DFT results

Formula & Symmetry & Functional & Remark & Magnetic moment [μB per formula unit] \\
\hline
orthorhombic MgB4 (magnesium tetraboride) & Pnma, #62 & r²SCAN+rVV10 & - & 0.00 \\
hexagonal Sc5Bi3S & P6_3/mcm, #193 & r²SCAN & - & 1.21 \\
rhombohedral FeTeBr & R3m, #160 & rVV10 & not the ground state & 1.01 \\
orthorhombic Ca7La2SmLuO9 & Cmmm, #65 & r²SCAN0 & 4f moments left out & 1.8 \\
tetragonal Rb5TlS4 & P-42m, #111 & r²SCAN & - & 0.00 \\
tetragonal Mn3Ga2Al2 & P4/mmm, #123 & r²SCAN & - & 0.00 \\
MnSb2O6 & P42/mnm & r²SCAN+U & - & 0.00 \\
orthorhombic Sc2ZrZn2 & Cmcm, #63 & r²SCAN & - & 0.2 \\
cubic antiperovskite Ca3SbN & - & GGA-PBE & - & 0.00 \\
Fe2CoNi & R-3m & vdW-DF-cx & another spin order may be lower & 6.65 \\
Ba2GdTaO6 & I4/m & GGA-PBE & - & 7.0 \\
trigonal TiSiO4 (titanium orthosilicate) & P3_121, #152 & r²SCAN+U & - & 0.00 \\